{"formula": "orthorhombic Ba₂TlSbS₅", "sg": "Cmc2₁", "xc": "r2SCAN+rVV10", "mean Bader charge (Tl) [e]": 0.88, "mean Bader charge (Ba) [e]": 1.50, "mean Bader charge (Sb) [e]": 1.25, "mean Bader charge (S) [e]": -1.03}
{"formula": "trigonal Bi₂PdLi", "sg": "P3̄m1", "xc": "r2SCAN+rVV10", "calculated band gap [eV]": 0.00}
{"formula": "KAgNpBr6", "sg": "P-31c", "xc": "r2SCAN+U", "nearest neighbours (Np–Br) [Å]": 2.78, "nearest neighbours (Ag–Br) [Å]": 2.89, "nearest neighbours (K–Br) [Å]": 3.28}
{"formula": "rhombohedral SnZrNi₂O₆", "sg": "R3", "case": "T = 300 K", "xc": "r2SCAN+U", "cubic forces at classical thermal displacements percent of harmonic": 15, "four phonon percent of heat carrying phonons scattering": 3, "tunnelling percent of conductivity": 2}
{"formula": "LaAu3Si2", "sg": "C2/m", "xc": "DFT (r2SCAN)", "interband ε2 (0.5 eV)": 66, "interband ε2 (0.75 eV)": 39, "interband ε2 (1 eV)": 31, "interband ε2 (1.25 eV)": 27, "interband ε2 (1.5 eV)": 24, "interband ε2 (2 eV)": 19}
{"formula": "ThO₂(111)/CaCO₃(0001) stack", "xc": "r2SCAN+rVV10", "work of separation [J/m²]": 0.57, "shortest distance across [Å]": 2.27, "interface dipole [eV]": 0.39}
{"formula": "Ag2HgSiTeSe3", "sg": "Cm", "xc": "r2SCAN+rVV10", "mean electron mass [electron masses]": 0.12}
{"formula": "monoclinic VTaInO₆", "sg": "C2/c", "xc": "r2SCAN+U", "mean electron mass [electron masses]": 2.70}
{"formula": "BaGa2O4", "sg": "Cmc21", "xc": "DFT (r2SCAN)", "rms displacement along one axis at 0 K (Ba) [Å]": 0.038, "rms displacement along one axis at 0 K (Ga) [Å]": 0.038, "rms displacement along one axis at 0 K (O) [Å]": 0.061}
{"formula": "tetragonal AuCs₂F₄", "sg": "P4/mmm", "xc": "DFT (r2SCAN)", "nearest neighbours (Au–F) [Å]": 2.09, "nearest neighbours (Cs–F) [Å]": 3.10}
{"formula": "HfO2", "sg": "P42/nmc", "case": "at 5 GPa", "xc": "DFT (r2SCAN)", "lowest optical phonon at the zone centre (negative if imaginary) [cm⁻¹]": 102.4, "mean lattice thermal conductivity at 300 K [W/(m K)]": 6.094, "lattice thermal conductivity across the c axis at 300 K [W/(m K)]": 6.585, "lattice thermal conductivity along the c axis at 300 K [W/(m K)]": 5.111, "mean lattice thermal conductivity at 300 K with a single isotope of each element [W/(m K)]": 6.100, "lab value": "HfO2 (monoclinic, P21/c) at ambient pressure: thermal conductivity = 1.14 W/(m K); HfO2 (phase not stated) at ambient pressure: thermal conductivity = 1.73 W/(m K) (ceramic), thermal conductivity = 1.73 W/(m K) (ceramic, density 9.0 g/cm3)"}
{"formula": "Ag3TeSe3Cl", "sg": "R3m", "xc": "r2SCAN with spin–orbit coupling", "valence spin splitting [meV]": 0.00, "valence spin splitting coefficient α [eV Å]": 0.06, "conduction spin splitting [meV]": 50, "conduction spin splitting coefficient α [eV Å]": 0.77}
{"formula": "hexagonal NbN(101̄0)/BaPbO₃(121) stack", "xc": "r2SCAN+rVV10", "remark": "this method failed a lab check: work of separation", "work of separation [J/m²]": 1.89}
{"formula": "orthorhombic Ti₃Ge", "sg": "Cmcm", "xc": "DFT (r2SCAN)", "log moment slope with log volume": 11.8, "hydrostatic bulk modulus [GPa]": 125}
{"formula": "monoclinic NbP₂O₇", "sg": "P2₁", "xc": "DFT (r2SCAN)", "gap slope with pressure [meV/GPa]": 17.5, "calculated gap slope with log volume [eV]": -0.82, "calculated least direct gap slope with log volume [eV]": -0.82, "log moment slope with log volume": 0.04, "hydrostatic bulk modulus [GPa]": 47.0}
{"formula": "PtSn₂(111)/cubic HfO₂(111) stack", "xc": "r2SCAN+rVV10", "remark": "this method failed a lab check: work of separation", "work of separation [J/m²]": 0.43}
{"formula": "PbSn3O8", "sg": "P2", "case": "wavelength: 355, thickness: 2000, diameter: 50, bias: 3, gap: HSE06, bands: semilocal", "xc": "HSE06, with r2SCAN's spin-orbit correction", "calculated band gap in the photodiode [eV]": 2.27}
{"formula": "orthorhombic CuNi₃", "sg": "Pmmm", "xc": "DFT (r2SCAN)", "remark": "metallic, and in good metals electrons carry most of the heat", "electronic thermal conductivity by Wiedemann Franz at 300 K (PBEsol) [W/(m K)]": 310, "bulk over shear modulus": 2.35, "longitudinal sound speed [km/s]": 5.85, "transverse sound speed [km/s]": 3.05, "mean sound speed [km/s]": 3.41, "Debye temperature [K]": 461, "minimum lattice thermal conductivity [W/(m K)]": 1.4}
{"formula": "interface of AlGaN (Al content 43.75%) with InGaN (In content 12.5%), coherently strained to (0001)-oriented ZnO", "xc": "HSE06 with spin–orbit coupling", "remark": "this method failed a lab check: barrier for holes", "hole barrier from the first layer into the second [eV]": -0.277}
{"formula": "cubic TaAlO₄", "sg": "F4̄3m", "case": "same cell size and shape as GaTaO₄", "xc": "HSE06+BSE", "binding energy of the lowest direct exciton [eV]": 2.356, "energy of the lowest bright exciton [eV]": 4.267, "refractive index at 589 nm with excitons": 1.641}
{"formula": "cubic RhPtMnHf", "sg": "F4̄3m", "xc": "PBEsol+DMFT", "largest lasting moment of a d shell in the paramagnet [μB]": 3.906, "largest instantaneous moment of a d shell [μB]": 4.002}
{"formula": "cubic VTl₃Se₄", "sg": "I4̄3m", "case": "(111) biaxial strain, ε = +1.5%", "xc": "hybrid DFT (HSE06)", "calculated band gap [eV]": 2.35}
{"formula": "monoclinic Ag₄Hf₄Sc₃Y", "sg": "Cm", "xc": "DFT-PBEsol", "density of states within about 0.4 eV of the Fermi level [states/eV per atom]": 0.865, "shear modulus (Hill average) [GPa]": 36.69, "Young's modulus (Hill average) [GPa]": 97.13, "highest zone-centre vibration of the computed cell [cm⁻¹]": 233.4, "energy of mixing from ScHfAg and YHfAg in the Cmcm structure [meV/atom]": 6.885, "Poisson's ratio (Hill average)": 0.324}
{"formula": "Rb2RaBr4", "sg": "I-42d", "xc": "hybrid DFT (HSE06)", "calculated band gap [eV]": 5.37}